## delta-niobium dihydride
PBEsol results
bulk modulus: 193 GPa

## B2 cesium bromide
AM05 results
bulk modulus: 14 GPa
measured: bulk modulus = 15.6 GPa (cubic, single crystal, 298 K, from single-crystal elastic constants)

## NbTiP₂ (space group Imm2, #44)
MACE-MPA-0 (machine-learned potential) results
bulk modulus: 177 GPa

## RuSc₂B₆ (space group Cmmm, #65)
PBE results
bulk modulus: 219 GPa

## ThZr2S4 (space group P2/m)
r2SCAN results
bulk modulus: 97 GPa

## Mo₃ZrC₂N₂ (space group P3̄m1, #164)
PET-OMAD-S (machine-learned potential) results
bulk modulus: 297 GPa

## rock-salt barium sulphide, -1% biaxial strain parallel to (001)
PBEsol results
bulk modulus: 50 GPa
measured: BaS (Fm-3m): bulk modulus = 55.1 GPa (powder, isothermal, pressure derivative assumed 5.5, static compression)

## CeOs5B4 (space group P2/m)
r2SCAN results
bulk modulus: 292 GPa